Simulation summary

Compound; Symmetry; System; expt.; Theory; Result
MgTl2F4; I4/mmm; -; -; HSE06 with spin-orbit coupling where it matters, at 300 K; HSE06 hole DOS mass 6.29 m_0
HgCdS4C4N4; I-4; -; -; DFT (r2SCAN); CBM effective mass 2.10 m_0
Sn2PtRuNb2; I-42d; -; -; DFT (r2SCAN); "C11 260 GPa; C12 129 GPa; C13 128 GPa; C33 262 GPa; C44 73.4 GPa; C66 71.2 GPa"
MgZn2-type Ru2Y; -; neutral Va_Y, Y-rich growth conditions; -; DFT (r2SCAN); ΔEf without atomic relaxation 4.19 eV
andalusite (Al2SiO5); -; -; density 3.18 g/cm³ (andalusite, specific gravity of mineral); DFT (r2SCAN); "convex hull distance ΔE_hull 0.0 meV/atom; crystal binding energy relative to isolated atoms 6.46 eV per atom; crystallographic density Dx 3.15 g/cm3"
hexagonal Mg3BN3; -; -; density 2.39 g/cm³ (hexagonal, Mg3BN3(I), low-pressure phase); r²SCAN+rVV10; "crystallographic density Dx 2.42 g/cm3; energy above the lowest-energy combination of other phases 23 meV/atom; crystal binding energy relative to isolated atoms 4.80 eV per atom"
Ru2MgTlO8; C2/m; -; -; DFT (r2SCAN); "nearest-neighbour bond length d(Ru–O) 1.73 Å; nearest-neighbour bond length d(Mg–O) 2.04 Å; nearest-neighbour bond length d(Tl–O) 2.79 Å"
LuHCl; R-3m; -; -; LDA (VWN); DOS near EF (about ±0.2 eV) 0.151 states/eV per atom
Rb2TiBr5Cl; I4mm; -; -; r²SCAN+rVV10; "nearest-neighbour bond length d(Ti–Cl) 2.33 Å; nearest-neighbour bond length d(Ti–Br) 2.51 Å; nearest-neighbour bond length d(Rb–Br) 3.64 Å"
ZnCu3Y2; R-3m; -; -; N12; volume per atom 17 Å³/atom
In4Ga3AlAs8; P-4m2; +3% uniaxial strain along [110], other dimensions held; -; Hartree-Fock; calculated lowest direct band-gap energy E_dir 6.246 eV
2H-NbSe2; P63/mmc; -; -; r²SCAN+rVV10; ⟨ε2^inter⟩ (800–2500 nm) 2.9